DFT results

Calculations on Zn incorporated on the Fe sublattice (ZnFe) in Sr2FeNbO6 (Fm-3m) (1 of 4 replaced) with GGA-PBEsol (remark: not the ground state; doubtful: the moment doesn't fit the electron count, so bands are partly filled on this k-mesh) yield a calculated gap between filled and empty levels of 0.000 eV. With LDA, we obtain for HfRuBr6 (P-31m) a lowest optical phonon at the zone centre (negative if imaginary) of -35.01 cm⁻¹.